## orthorhombic C2 Ho2 Re1 (space group Pnma)
r2SCAN meta-GGA results
interband ε2 (3 eV): 12
interband ε2 (5 eV): 6.7

## orthorhombic Ca2 Ga1 In6 (space group Cmmm)
r2SCAN meta-GGA results
interband ε2 (3 eV): 9.4
interband ε2 (5 eV): 3.3

## Fe3Al (space group I4/mmm)
r2SCAN meta-GGA results
interband ε2 (0.5 eV): 53
interband ε2 (0.75 eV): 25
interband ε2 (1 eV): 20
interband ε2 (1.25 eV): 22
interband ε2 (1.5 eV): 19
interband ε2 (2 eV): 17

## orthorhombic Ag6 Pd5 Pt1 (space group Immm)
r2SCAN meta-GGA results
interband ε2 (3 eV): 10
interband ε2 (5 eV): 4.4